Simulation summary

orthorhombic Ta2CN (Cmc21) by DFT-PBEsol -> volume of the conventional unit cell (16 atoms) 174.9 Å³
trigonal In6PAs5 (P3m1) by DFT-PBEsol -> volume of the conventional unit cell (Z = 1) 333.5 Å³
CdHg2In3Sb3Se3 (Cm) by r2SCAN+rVV10 -> volume of the conventional unit cell 765.7 Å³, number of formula units Z 2, volume per atom 31.90 Å³
triclinic Fe9O10 (P-1) by r2SCAN+U -> volume of the conventional unit cell 198.4 Å³, number of formula units Z 1
triclinic CsCN4O2 (P-1) by MACE-MPA-0+D3(BJ) (machine-learned potential) -> volume of the conventional unit cell 251.9 Å³, number of atoms in the cell 16
C2MgN2S2 (P21/c) by rVV10 -> volume of the conventional unit cell 249.6 Å³, number of formula units Z 2
tetragonal MgBaPF (P4/nmm) by DFT (r2SCAN) -> volume of the conventional unit cell (8 atoms) 177.5 Å³
Ni3AuCu2Sn2 (Pm) by DFT (r2SCAN) -> volume of the conventional unit cell 112.3 Å³, number of formula units Z 1, volume per atom 14.04 Å³
orthorhombic Al4RhNi2Co (Pmmm) by DFT-PBEsol -> volume of the conventional unit cell 96.08 Å³, number of atoms in the cell 8
tetragonal TaZr2Si2 (P4/mbm) by DFT (r2SCAN) -> volume of the conventional unit cell 176.2 Å³, number of atoms in the cell 10
orthorhombic Al3As2Bi (Imm2) by MACE-MPA-0+D3(BJ) (machine-learned potential) -> volume of the conventional unit cell 302.3 Å³, number of formula units Z 2, volume per atom 25.19 Å³
LaUTe2 (P4/mmm) by DFT (r2SCAN) -> volume of the conventional unit cell 131.4 Å³, number of atoms in the cell 4
tetragonal V8TiZr3N4 (I4mm) by PET-OMat-S (machine-learned potential) -> volume of the conventional unit cell 411.6 Å³, number of atoms in the cell 32, volume per atom 12.86 Å³
monoclinic Al2AgTe3Br (Cm) by r2SCAN+rVV10 -> volume of the conventional unit cell 448.3 Å³, number of formula units Z 2, volume per atom 32.02 Å³
monoclinic IrHf2Ge (P21/m) by DFT-PBE -> volume of the conventional unit cell (8 atoms) 153.6 Å³
tetragonal Au2LaSi2 (I4/mmm) by DFT-PBEsol -> volume of the conventional unit cell (10 atoms) 190.6 Å³